DFT results

r2SCAN gives MnCa2N3 (C2/c) (calculated at 600 K) a cubic anharmonic force as a percentage of the harmonic force at classical thermal displacements of 22, a four-phonon scattering as a percentage of all scattering of heat-carrying phonons of 27 and a percentage of κ_lat carried by phonon coherences of 51.

r²SCAN+rVV10 with HSE06 band edges predicts that CdBr2 on Mo0.25W0.75Se2 (remark: this method failed a lab check: barrier for holes) has a ΔE_v (Mo0.25W0.75Se2 relative to CdBr2) of 2.56 eV.

r2SCAN gives Pt2PdCoLa6 (R3) a volume-normalised absorption cross-section of a small spherical particle in water over 400–700 nm of 21 μm²/μm³ and a volume-normalised absorption cross-section of a small spherical particle in water over 700–1350 nm of 5.8 μm²/μm³.

r2SCAN gives a (1 1 0)-oriented half-Heusler BiCuMg surface (terminated by BiCuMg over BiCuMg) an isotropic surface stress f (tensile positive) of 1.2 N/m.

r2SCAN gives Pt4Rh5 (I4/mmm) a d_NN(Rh–Rh) of 2.66 angstrom and a minimum rhodium–platinum bond distance d_min of 2.73 angstrom.

DD-RSH-CAM gives the oxygen self-interstitial in vanadium pentoxide (Cc) a (+3/+2) thermodynamic transition level above the valence band edge of 1.22 eV, a (+3/+2) thermodynamic transition level below the conduction band edge of 3.00 eV, a (+2/0) thermodynamic transition level above the valence band edge of 2.93 eV, a (+2/0) thermodynamic transition level below the conduction band edge of 1.29 eV, a (0/-2) thermodynamic transition level above the valence band edge of 3.13 eV and a (0/-2) thermodynamic transition level below the conduction band edge of 1.08 eV.

r²SCAN+rVV10 with HSE06 band edges predicts that Fm-3m Fe3Si(110) on Fd-3m CoCr2O4(110) (remark: this method failed a lab check: a barrier's change between two metals on one substrate) has a Φ_Bn of 1.92 eV and a Φ_Bp of 1.93 eV.

r²SCAN+rVV10 gives Np2Tl3NaS6 (C2/m) an effective mass of electrons of 9.40 m_0.

r2SCAN gives Cu2La2CaO6 (I4/mmm) (remark: without LO-TO splitting) a maximum zone-center phonon frequency (no LO-TO splitting) of 651 cm-1.

r2SCAN predicts that In4Pd2NiSr (R-3m) (remark: metallic, and in good metals electrons carry most of the heat) has a K/G of 2.26, a v_l of 3.65 km s⁻¹, a shear sound velocity of 1.92 km s⁻¹, a Debye-averaged speed of sound of 2.15 km s⁻¹, a Debye temperature of 229 K and a minimum lattice thermal conductivity κ_min of 0.54 W/m-K.

r2SCAN gives Sn2CeLaNa2 (P-6m2) an atomization energy per atom of 3.38 eV per atom, a crystal density of 5.16 g/cc and a formation enthalpy with spin-orbit coupling of -0.615 eV per atom.

HSE06 predicts that GaCuCl4 (P-42c) has a calculated band-gap energy of 3.81 eV.

r2SCAN predicts that CdCuSb (F-43m) has a G of 28 GPa and a Young's modulus (Y) of 74 GPa.

r2SCAN predicts that CrRh5 (Cmmm) has a logarithmic derivative of the magnetic moment with respect to volume of 2.85 and a bulk modulus under hydrostatic loading of 241 GPa.

r²SCAN+D3(BJ)-ATM gives substitutional sulfur on the nitrogen site (site 1 of 4) in ZrHf4CN4 (I4mm) (1 of 20 replaced) an electronic DOS in a window of about ±0.4 eV centered on the Fermi energy of 0.260 states/eV per atom.

r2SCAN predicts that Ga4PdBa4 (P4_2/nmc) has a hull distance of 50 meV atom⁻¹, an atomization energy per atom of 3.13 eV per atom and a crystal density of 5.33 g/cc.